Computed values

r2SCAN shifted to the HSE06 gap run on PbAsF5 (P1, No. 1) finished: refractive index in the long-wavelength limit = 1.73, high-frequency dielectric constant ε_∞ = 2.99, real part of the complex refractive index at 589 nm = 1.76, long-wavelength refractive-index anisotropy = 0.070, birefringence value (Δn) at λ = 589 nm = 0.077, Abbe number V_d = 40
r2SCAN run on MgCdZn2Te4 (I-42m, No. 121), (110)-oriented surface finished: γ_surf = 0.3 J m⁻²
r2SCAN run on In2Ge3N4 (P-1, No. 2) finished: ΔE_f = 0.0 eV per atom
r2SCAN+D3(BJ) run on NbRh (Cmmm, No. 65) finished: mean density of states in a window of roughly ±0.2 eV centred on E_F = 0.860 states/eV per atom, average band velocity magnitude at E_F = 4.096 10⁵ m/s
PBEsol run on CoNi2 (C2/m, No. 12), uniaxial [010] strain of -1% finished: first-shell Ni bond distance (max.) = 2.485 Å, mean ε_trans = 0.372 %
r2SCAN run on La2Ni4AsPN2 (Amm2, No. 38) finished: volumetric mass density = 7.595 g/cm³, ⟨d_NN⟩ = 2.165 Å, a-axis lattice constant = 6.848 Å, unit-cell parameter b = 3.664 Å, unit cell dimension c = 11.27 Å, mean nearest-neighbour (NN) distance of arsenic for a coordination number of 6 = 2.409 Å
r2SCAN run on Ca7Sn2GeN2 (Cmmm, No. 65) finished: Drude plasma energy ħΩ_p = 1.37 eV, rms electron group velocity at E_F = 4.73 ×10⁵ m/s, ρ·λ = 138 ×10⁻¹⁶ Ω m², plasma frequency along the direction where it is lowest = 0.55 eV, largest intraband plasma frequency = 1.83 eV, electrical resistivity times electron mean free path (ρ·λ) for transport along the best axis = 81.2 ×10⁻¹⁶ Ω m²
r2SCAN run on MgZr2Ni9 (P4/mmm, No. 123) finished: Zr-4d N(E_F) per eV per Zr atom = 0.18, Ni-3d N(E_F) per eV per Ni atom = 0.39
r2SCAN+rVV10 run on Ag3VTe4 (P-43m, No. 215) finished: average on-site force constant of Ag = 83 N/m, average on-site force constant of V = 176 N/m, average on-site force constant of Te = 124 N/m
r2SCAN+rVV10 with HSE06 band edges run on AgCu2PS4(010) [Pmn2_1]/6H SiC(10-10) junction finished: valence-band offset (AgCu2PS4 minus SiC) = 0.620 eV, conduction-band offset (AgCu2PS4 minus SiC) = 0.200 eV
r2SCAN run on TiRuAl (Cmcm, No. 63) finished: nearest-neighbour Ti–Ru distance = 2.58 Å, nearest-neighbour Ru–Al distance = 2.63 Å
r2SCAN with HSE06 band edges run on CaZr(SO4)3 (R3c), Ca vacancy finished: E_ZPL (electron capture, initial charge -1) = 3.09 eV, Franck–Condon shift for electron capture at charge -1 = 1.67 eV, mean phonon energy ħω for electron capture at q = -1 = 96 meV, Huang–Rhys factor S (lower bound, electron capture, q = -1) = 17.4, classical NMP barrier (e⁻ capture, initial charge state -1) = 0.30 eV, vertical emission energy for radiative electron capture by the -1 state = 1.42 eV
r2SCAN run on Cs2W3O9(TeO3) (P6_3, No. 173) finished: G = 29.6 GPa, Young's modulus = 75.7 GPa, Poisson's ratio σ = 0.28, volumetric mass density = 6.45 g/cm³, bulk modulus B = 45.7 GPa, A_U = 1.8
r2SCAN with spin–orbit coupling run on SrCaVF6 (P-31c, No. 163) finished: orbital magnetic moment of vanadium with spins along c = -0.026 Bohr magnetons, V orbital moment for magnetization along [1 −1 0] = -0.025 Bohr magnetons
r2SCAN with HSE06 band edges run on MgSi2B12 (Pnma), Sb on Si's site, site 4c at 0.42 0.25 0.1 (remark: further charges may be stable) finished: (1+/0) CTL above the VBM = 2.55 eV, (1+/0) CTL below the CBM = 0.09 eV
r2SCAN with spin–orbit coupling run on VAlAsO (P4/nmm, No. 129) finished: orbital magnetic moment of vanadium with spins along c = -0.011 Bohr magnetons, orbital contribution to the V magnetic moment with spins oriented along the a axis = -0.010 Bohr magnetons
r2SCAN run on Rh2PdAlSi2 (Pnma) finished: theoretical band-gap energy = 0.0 eV
r2SCAN+rVV10 run on Rb3PbMg2Cl9 (P-3m1, No. 164) finished: density of states effective mass for electrons = 0.46 m_0, conduction-band effective DOS at 300 K = 7.9e+18 per cm³, energy separation between the two lowest conduction bands = 0.31 eV, hole mass = 2.6 m_0, valence-band density-of-states effective mass = 5.8 m_0, effective DOS N_v (T = 300 K) = 3.5e+20 per cm³
r2SCAN+rVV10 run on W5Te8 (C2/m, No. 12), uniaxial [001] strain of +1.5% finished: mean density of states in a window of roughly ±0.4 eV centred on E_F = 0.542 states/eV per atom
HSE06 run on Cs2ZnClI3 (Immm, No. 71), cell parameters taken from Cs2CdClI3 finished: theoretical smallest direct gap = 3.048 eV, directional harmonic mean hole mass ⟨1/m_h*⟩⁻¹ = 3.706 m_0
r2SCAN+rVV10 run on Sr3TeS2 (Immm, No. 71) finished: conduction-band effective mass = 0.41 m_0
r2SCAN run on SrCu2SiSe4 (I222) (remark: has imaginary modes) finished: high-frequency dielectric constant ε_∞ = 6.88, real part of the refractive index = 2.62, birefringence = 0.205, below-gap reflectance = 0.201, electronic part of the polarisability (α_el) = 29.8 Å³ per formula unit, maximum polar-mode LO frequency ω_LO = 424 1/cm
r2SCAN run on LaAg2BiO2S2 (P4mm, No. 99) finished: Bi-site V_zz = -10.1 ×10²¹ V/m², asymmetry parameter η of the Bi EFG tensor = 0.00, magnitude of C_Q(Bi) = 103 MHz, highest Bi NQR frequency = 17.2 MHz, O-site V_zz = 5.62 ×10²¹ V/m², asymmetry parameter η of the O EFG tensor = 0.82
r2SCAN run on ScHf5 (Cm, No. 8) finished: N(E_F) including spin-orbit coupling = 0.64 per eV per atom, cohesive energy with SOC = 5.69 eV per atom